r2SCAN meta-GGA predicts that Pd2Ni5 (Ibam) has a magnetic moment of 4.53 μB/formula unit. r2SCAN+U predicts that Ce12CsO24 (P2/m) (remark: the magnetic order is undecided) has a net moment of 1.00 μB per formula unit. r2SCAN+rVV10 predicts that BaKP (F-43m) has a total spin moment of 0.00 μB/formula unit. HSE06 hybrid DFT predicts that Ni2VSi2 (I4/mmm) (remark: another spin order may be lower) has a net moment of 1.13 μB/formula unit. DFT (PBE) predicts that YMnSe3 (P63/mmc) (remark: another spin order may be lower) has a total magnetic moment of 4.00 μB/formula unit. r2SCAN meta-GGA gives Ga2Ni4Sr (P42/mnm) a magnetic moment of 0.00 μB/formula unit. DFT (PBEsol) predicts that VCsAs2O7 (C2) (remark: another spin order may be lower) has a total magnetic moment of 2.00 μB per formula unit. MS-PBEl predicts that TiVLiSe4 (Cm) has a magnetic moment of 2.01 μB/formula unit.